NbCo4Al (F-43m) / PBEsol+DMFT / γ 25.146 mJ/(mol K²)
HfNbSn (I4/mmm), (001) surface, 15.2 Å film / PBEsol+DMFT / γ 2.529 mJ/(mol K²)
Ni2Cu4SnSb7 (Pm) / PBEsol+DMFT / γ 14.29 mJ/(mol K²)
Hf2RuZn (P4/mmm) / PBEsol+DMFT / γ 3.224 mJ/(mol K²)
Ir2PtNiAl2 (P4mm) / PBEsol+DMFT / γ 12.438 mJ/(mol K²)
ScHf2Fe9 (R-3m), (0001) biaxial strain, ε = +1.5% / PBEsol+DMFT / γ 179.0 mJ/(mol K²)
ZrV3Ru4 (P4/mmm) / PBEsol+DMFT / γ 48.864 mJ/(mol K²)
Pt2NiZn (I4/mmm), (100) facet, 5.8-Å-thick slab / PBEsol+DMFT / γ 22.332 mJ/(mol K²)
Ba3Cu2AgO6 (C2/m) / PBEsol+DMFT / γ 7.15 mJ/(mol K²)
ZrNbW4Cr2N4 (I4mm), -2.4% axial strain in the [001] direction / PBEsol+DMFT / γ 12.07 mJ/(mol K²)
V4Cr5 (I4/mmm) / PBEsol+DMFT / γ 18.801 mJ/(mol K²)
Nb3Ru (Fm-3m), at a pressure of 15 GPa / PBEsol+DMFT / γ 5.412 mJ/(mol K²)
V5S4 (I4/m) / PBEsol+DMFT / γ 18.927 mJ/(mol K²)
CoAu2CuSn2 (Immm) / PBEsol+DMFT (remark: not the ground state) / γ 17.196 mJ/(mol K²)
Sr4Hf2Ti2O11 (Pm) / PBEsol+DMFT / γ 7.71 mJ/(mol K²)
Cr3FeCo4 (I4/mmm), +3% biaxial strain in (001), no Poisson relaxation / PBEsol+DMFT / γ 50.208 mJ/(mol K²)
Zr6FeSn2 (P-62m) / PBEsol+DMFT / γ 29.106 mJ/(mol K²)
MgIrCoAl (F-43m) / PBEsol+DMFT / γ 4.860 mJ/(mol K²)
Zr4RuAu (P4/mmm) / PBEsol+DMFT / γ 8.016 mJ/(mol K²)
Ti2TaAl (Fm-3m) / PBEsol+DMFT / γ 9.564 mJ/(mol K²)
Ru3Co2NiAl2 (P4/mmm) / PBEsol+DMFT / γ 52.088 mJ/(mol K²)
2H-VSe2 (P63/mmc) / PBEsol+DMFT / γ 15.219 mJ/(mol K²)
Zr3Ir6Fe2Co (C2/m) / PBEsol+DMFT / γ 94.37 mJ/(mol K²)
MoRh2Ga (I4/mmm) / PBEsol+DMFT / γ 11.344 mJ/(mol K²)
PtNi2Cu3 (P-6m2), (11-20) facet, 3.9-Å-thick slab / PBEsol+DMFT / γ 33.942 mJ/(mol K²)
NiGe4 (P3_121) / PBEsol+DMFT / γ 3.130 mJ/(mol K²)
Ti2S (P63/mmc) / PBEsol+DMFT / γ 5.415 mJ/(mol K²)
ZrCoC (P-62m), (10-10) surface, 5.1 Å film / PBEsol+DMFT / γ 11.997 mJ/(mol K²)
Fe2PdAlC (P4/mmm) / PBEsol+DMFT / γ 41.940 mJ/(mol K²)
CoNi5 (Cmmm) / PBEsol+DMFT / γ 144.66 mJ/(mol K²)
VW8 (I4/mmm), +5.4% shear strain between [100] and [001] / PBEsol+DMFT / γ 8.874 mJ/(mol K²)
MgCo2In (P4/mmm) / PBEsol+DMFT / γ 9.068 mJ/(mol K²)